Task: estimate the DFT-r2SCAN result for the (312) facet of PtSc₃Si₃ in Pnma.
Answer: work function 3.99 eV

Q: What does r2SCAN+rVV10 give for Pb₄BaCl₁₀ in R-3m?
A: The electron mass (in the ab plane) is 0.60 m_e and the electron mass (along c) is 16 m_e.

Q: What does HSE06 + spin-orbit coupling give for Ag₂SrGeSe₂S₂ in C2?
A: The undoped conductivity over relaxation time (600 K) is 6.4e-05 ×10¹⁸ per Ω m s and the undoped conductivity over relaxation time (900 K) is 0.0041 ×10¹⁸ per Ω m s.

Task: estimate the DFT-r2SCAN result for Nb₂₄C₁₉O in P2 (NM calculation).
Answer: density 7.66 g/cm³, cohesive energy 7.61 eV/atom and states at Fermi level 0.397 per eV per atom

Q: What does DFT-r2SCAN give for TaCaSbO₆ in P-31c?
A: The nearest neighbours (Sb–O) is 1.99 Å, the nearest neighbours (Ta–O) is 1.99 Å and the nearest neighbours (Ca–O) is 2.41 Å.

Task: estimate the DFT-r2SCAN result for Pd₂CaSrP₂ in P-3m1.
Answer: computed band gap 0.00 eV

Q: What does r2SCAN+rVV10 give for MoCrSe₂S₂ in P-6m2?
A: The nearest neighbours (Mo–S) is 2.42 Å and the nearest neighbours (Cr–Se) is 2.45 Å.

Task: estimate the DFT-r2SCAN result for Ag₂PtIrBa₆ in R3.
Answer: plasma frequency 2.05 eV, rms Fermi velocity 2.96 ×10⁵ m/s, resistivity times mean free path 37.8 ×10⁻¹⁶ Ω m², lowest plasma frequency 2.03 eV, highest plasma frequency 2.10 eV and resistivity times mean free path along best axis 36.6 ×10⁻¹⁶ Ω m²

Q: What does DFT-HSE06 give for Nb10CoRh in C2/m (+1.5% biaxial strain in the (100) plane)?
A: The computed band gap is 0.00 eV.

Q: What does r2SCAN+rVV10 give for ZnSnSSe in P63mc?
A: The volume is 26.1 Å³ per atom.

Task: estimate the DFT-r2SCAN result for cubic NiGdSb.
Answer: distance to the next valence band of its spin 0.00 eV

Q: What does r2SCAN+rVV10 give for F-43m gallium phosphide (110) on top of I-42d copper aluminum disulfide (110)?
A: The work of separation is 1.69 J/m², the shortest distance across is 2.21 Å and the interface dipole is -0.115 eV.